Calculated properties

Ba2WS5 (I4mm, #107); r2SCAN + SOC (remark: The undoped crystal's own electrons and holes change the coefficient by 10 μV/K or more up to 10¹⁸ per cm³ at 600 K and up to 10¹⁹ at 900 K, and the second set's often at heavier doping and lower temperature too. Those values hang on the gap, and on giving electrons and holes the same relaxation time. r2SCAN usually makes a gap too narrow. HSE06 gives these bands a gap of 1.20 eV); undoped conductivity over relaxation time (600 K): 0.0071 ×10¹⁸ per Ω m s; undoped conductivity over relaxation time (900 K): 0.11 ×10¹⁸ per Ω m s
SrCaZnBi2 (Cmc2_1, #36); HSE06 + SOC; undoped conductivity over relaxation time (a, 300 K): 6.3 ×10¹⁸ per Ω m s; undoped conductivity over relaxation time (a, 600 K): 9.1 ×10¹⁸ per Ω m s; undoped conductivity over relaxation time (a, 900 K): 13 ×10¹⁸ per Ω m s; undoped conductivity over relaxation time (b, 300 K): 2.3 ×10¹⁸ per Ω m s; undoped conductivity over relaxation time (b, 600 K): 3.2 ×10¹⁸ per Ω m s; undoped conductivity over relaxation time (b, 900 K): 4.3 ×10¹⁸ per Ω m s
Ga8As7N (F-43m); r2SCAN + SOC (remark: The undoped crystal's own electrons and holes change the coefficient by 10 μV/K or more up to 10²⁰ per cm³ at 300 K, up to 10²⁰ at 600 K and up to 10²⁰ at 900 K, and the second set's often at heavier doping and lower temperature too. Those values, of which some even have their sign reversed, hang on the overlap, and on giving electrons and holes the same relaxation time. r2SCAN can close a real gap. HSE06 gives these bands no gap); undoped conductivity over relaxation time (300 K): 7.6 ×10¹⁸ per Ω m s; undoped conductivity over relaxation time (600 K): 12 ×10¹⁸ per Ω m s; undoped conductivity over relaxation time (900 K): 17 ×10¹⁸ per Ω m s
MgHg2Te3 (Cc, #9); r2SCAN + SOC (remark: The undoped crystal's own electrons and holes change the coefficient by 10 μV/K or more up to 10¹⁸ per cm³ at 600 K and up to 10¹⁹ at 900 K, and the second set's often at heavier doping and lower temperature too. Those values, of which some even have their sign reversed, hang on the gap, and on giving electrons and holes the same relaxation time. r2SCAN usually makes a gap too narrow. HSE06 gives these bands a gap of 0.77 eV); undoped conductivity over relaxation time (300 K): 0.00016 ×10¹⁸ per Ω m s; undoped conductivity over relaxation time (600 K): 0.037 ×10¹⁸ per Ω m s; undoped conductivity over relaxation time (900 K): 0.28 ×10¹⁸ per Ω m s
hexagonal ZrO; HSE06 + SOC; undoped conductivity over relaxation time (a, 300 K): 5.1 ×10¹⁸ per Ω m s; undoped conductivity over relaxation time (a, 600 K): 7.3 ×10¹⁸ per Ω m s; undoped conductivity over relaxation time (a, 900 K): 9.7 ×10¹⁸ per Ω m s; undoped conductivity over relaxation time (c, 300 K): 2.3 ×10¹⁸ per Ω m s; undoped conductivity over relaxation time (c, 600 K): 3.7 ×10¹⁸ per Ω m s; undoped conductivity over relaxation time (c, 900 K): 5.5 ×10¹⁸ per Ω m s
InSiSe3 (P-31m, #162); r2SCAN + SOC; undoped conductivity over relaxation time (900 K): 0.0038 ×10¹⁸ per Ω m s
InGa2As3 (Cc, #9); r2SCAN + SOC (remark: The undoped crystal's own electrons and holes change the coefficient by 10 μV/K or more up to 10¹⁸ per cm³ at 900 K, and the second set's often at heavier doping and lower temperature too. Those values hang on the gap, and on giving electrons and holes the same relaxation time. r2SCAN usually makes a gap too narrow. HSE06 gives these bands a gap of 0.91 eV); undoped conductivity over relaxation time (best conducting, 300 K): 2e-05 ×10¹⁸ per Ω m s; undoped conductivity over relaxation time (best conducting, 600 K): 0.013 ×10¹⁸ per Ω m s; undoped conductivity over relaxation time (best conducting, 900 K): 0.15 ×10¹⁸ per Ω m s; undoped conductivity over relaxation time (second, 300 K): 1.9e-05 ×10¹⁸ per Ω m s; undoped conductivity over relaxation time (second, 600 K): 0.013 ×10¹⁸ per Ω m s; undoped conductivity over relaxation time (second, 900 K): 0.14 ×10¹⁸ per Ω m s
Ba3Te2Se (P-3m1, #164); r2SCAN + SOC; undoped conductivity over relaxation time (900 K): 0.00017 ×10¹⁸ per Ω m s
CuC2NH2Br (P-1, #2); r2SCAN + SOC (remark: The undoped crystal's own electrons and holes change the coefficient by 10 μV/K or more up to 10¹⁹ per cm³ at 900 K, and the second set's often at heavier doping and lower temperature too. Those values hang on the gap, and on giving electrons and holes the same relaxation time. r2SCAN usually makes a gap too narrow. HSE06 gives these bands a gap of 2.04 eV); undoped conductivity over relaxation time (best conducting, 600 K): 0.0011 ×10¹⁸ per Ω m s; undoped conductivity over relaxation time (best conducting, 900 K): 0.041 ×10¹⁸ per Ω m s; undoped conductivity over relaxation time (second, 600 K): 0.00084 ×10¹⁸ per Ω m s; undoped conductivity over relaxation time (second, 900 K): 0.030 ×10¹⁸ per Ω m s; undoped conductivity over relaxation time (third, 600 K): 0.00020 ×10¹⁸ per Ω m s; undoped conductivity over relaxation time (third, 900 K): 0.0075 ×10¹⁸ per Ω m s
SrYCuTe2Se (Cmcm, #63); HSE06 + SOC; undoped conductivity over relaxation time (a, 600 K): 0.00010 ×10¹⁸ per Ω m s; undoped conductivity over relaxation time (a, 900 K): 0.0072 ×10¹⁸ per Ω m s; undoped conductivity over relaxation time (b, 600 K): 5.9e-05 ×10¹⁸ per Ω m s; undoped conductivity over relaxation time (b, 900 K): 0.0042 ×10¹⁸ per Ω m s; undoped conductivity over relaxation time (c, 600 K): 4.1e-05 ×10¹⁸ per Ω m s; undoped conductivity over relaxation time (c, 900 K): 0.0026 ×10¹⁸ per Ω m s
Bi2Sn2Se5 (P-3m1, #164); r2SCAN + SOC (remark: The undoped crystal's own electrons and holes change the coefficient by 10 μV/K or more up to 10¹⁹ per cm³ at 300 K, up to 10²⁰ at 600 K and up to 10²⁰ at 900 K, and the second set's often at heavier doping and lower temperature too. Those values hang on the gap, and on giving electrons and holes the same relaxation time. r2SCAN usually makes a gap too narrow. HSE06 gives these bands a gap of 0.14 eV); undoped conductivity over relaxation time (300 K): 0.84 ×10¹⁸ per Ω m s; undoped conductivity over relaxation time (600 K): 3.1 ×10¹⁸ per Ω m s; undoped conductivity over relaxation time (900 K): 6.3 ×10¹⁸ per Ω m s
wurtzite CdSe (P6_3mc, #186); HSE06 + SOC; undoped conductivity over relaxation time (900 K): 0.00060 ×10¹⁸ per Ω m s
Sn3TeS8 (R-3m); HSE06 + SOC; undoped conductivity over relaxation time (a, 600 K): 0.0014 ×10¹⁸ per Ω m s; undoped conductivity over relaxation time (a, 900 K): 0.050 ×10¹⁸ per Ω m s; undoped conductivity over relaxation time (c, 600 K): 0.00064 ×10¹⁸ per Ω m s; undoped conductivity over relaxation time (c, 900 K): 0.024 ×10¹⁸ per Ω m s
Sr5Sn3 (I4/mcm); r2SCAN + SOC (remark: The undoped crystal's own electrons and holes change the coefficient by 10 μV/K or more up to 10²¹ per cm³ at 300 K, up to 10²¹ at 600 K and up to 10²¹ at 900 K, and the second set's often at heavier doping and lower temperature too. Those values, of which some even have their sign reversed, hang on the overlap, and on giving electrons and holes the same relaxation time. r2SCAN can close a real gap. HSE06 gives these bands no gap); undoped conductivity over relaxation time (300 K): 7.3 ×10¹⁸ per Ω m s; undoped conductivity over relaxation time (600 K): 12 ×10¹⁸ per Ω m s; undoped conductivity over relaxation time (900 K): 17 ×10¹⁸ per Ω m s
tetragonal LaBiOS2; HSE06 + SOC; undoped conductivity over relaxation time (a, 600 K): 0.041 ×10¹⁸ per Ω m s; undoped conductivity over relaxation time (a, 900 K): 0.53 ×10¹⁸ per Ω m s
AuF (P2_1/m, #11); r2SCAN + SOC (remark: The undoped crystal's own electrons and holes change the coefficient by 10 μV/K or more up to 10²⁰ per cm³ at 300 K, up to 10²⁰ at 600 K and up to 10²⁰ at 900 K, and the second set's often at heavier doping and lower temperature too. Those values hang on the overlap, and on giving electrons and holes the same relaxation time. r2SCAN can close a real gap. HSE06 gives these bands a gap of 0.23 eV); undoped conductivity over relaxation time (300 K): 11 ×10¹⁸ per Ω m s; undoped conductivity over relaxation time (600 K): 17 ×10¹⁸ per Ω m s; undoped conductivity over relaxation time (900 K): 23 ×10¹⁸ per Ω m s
LaYO2Te (I4mm, #107); r2SCAN + SOC; undoped conductivity over relaxation time (900 K): 0.00015 ×10¹⁸ per Ω m s
In3GeO6 (Cmc2_1, #36); r2SCAN + SOC (remark: The undoped crystal's own electrons and holes change the coefficient by 10 μV/K or more up to 10²¹ per cm³ at 300 K, up to 10²¹ at 600 K and up to 10²¹ at 900 K, and the second set's often at heavier doping and lower temperature too. Those values, of which some even have their sign reversed, hang on the overlap, and on giving electrons and holes the same relaxation time. r2SCAN can close a real gap. HSE06 gives these bands no gap); undoped conductivity over relaxation time (300 K): 190 ×10¹⁸ per Ω m s; undoped conductivity over relaxation time (600 K): 190 ×10¹⁸ per Ω m s; undoped conductivity over relaxation time (900 K): 190 ×10¹⁸ per Ω m s
AgIn3Se5 (P1, #1); HSE06 + SOC; undoped conductivity over relaxation time (900 K): 0.0017 ×10¹⁸ per Ω m s
Ag2CdSiTe2Se2 (C2, #5); r2SCAN + SOC (remark: The undoped crystal's own electrons and holes change the coefficient by 10 μV/K or more up to 10¹⁹ per cm³ at 900 K, and the second set's often at heavier doping and lower temperature too. Those values hang on the gap, and on giving electrons and holes the same relaxation time. r2SCAN usually makes a gap too narrow. HSE06 gives these bands a gap of 1.18 eV); undoped conductivity over relaxation time (best conducting, 600 K): 0.0033 ×10¹⁸ per Ω m s; undoped conductivity over relaxation time (best conducting, 900 K): 0.073 ×10¹⁸ per Ω m s; undoped conductivity over relaxation time (second, 600 K): 0.0032 ×10¹⁸ per Ω m s; undoped conductivity over relaxation time (second, 900 K): 0.070 ×10¹⁸ per Ω m s; undoped conductivity over relaxation time (third, 600 K): 0.0027 ×10¹⁸ per Ω m s; undoped conductivity over relaxation time (third, 900 K): 0.060 ×10¹⁸ per Ω m s
Ag3PTe4 (Pmn2_1, #31); HSE06 + SOC; undoped conductivity over relaxation time (c, 300 K): 2e-05 ×10¹⁸ per Ω m s; undoped conductivity over relaxation time (c, 600 K): 0.0099 ×10¹⁸ per Ω m s; undoped conductivity over relaxation time (c, 900 K): 0.11 ×10¹⁸ per Ω m s
Ca2ZnP2 (Cmc2_1, #36); HSE06 + SOC; undoped conductivity over relaxation time (a, 900 K): 0.00031 ×10¹⁸ per Ω m s; undoped conductivity over relaxation time (b, 900 K): 8.3e-05 ×10¹⁸ per Ω m s; undoped conductivity over relaxation time (c, 900 K): 7.9e-05 ×10¹⁸ per Ω m s
K2PdP2 (Cmcm, #63); HSE06 + SOC; undoped conductivity over relaxation time (a, 900 K): 0.00059 ×10¹⁸ per Ω m s; undoped conductivity over relaxation time (b, 900 K): 0.00012 ×10¹⁸ per Ω m s; undoped conductivity over relaxation time (c, 900 K): 0.00079 ×10¹⁸ per Ω m s
Cu2ZnSiTeSe3 (Cm); r2SCAN + SOC (remark: The undoped crystal's own electrons and holes change the coefficient by 10 μV/K or more up to 10¹⁸ per cm³ at 600 K and up to 10¹⁹ at 900 K, and the second set's often at heavier doping and lower temperature too. Those values, of which some even have their sign reversed, hang on the gap, and on giving electrons and holes the same relaxation time. r2SCAN usually makes a gap too narrow. HSE06 gives these bands a gap of 1.27 eV); undoped conductivity over relaxation time (600 K): 0.0077 ×10¹⁸ per Ω m s; undoped conductivity over relaxation time (900 K): 0.13 ×10¹⁸ per Ω m s